Computed values

gold monoselenide (C2/m) / G0W0 from HSE06 with spin-orbit coupling / signed inversion gap at the G0W0 level (negative when bands are inverted): 1.96 eV / energy margin of the topological classification (G0W0): 1.96 eV